Calculated properties

With PBEsol, we obtain for Ca2In in Cmc2_1 a heat of formation of -0.3 eV/atom. Calculations on Mg8In3 in C2/m with r²SCAN yield a heat of formation of -0.1 eV/atom.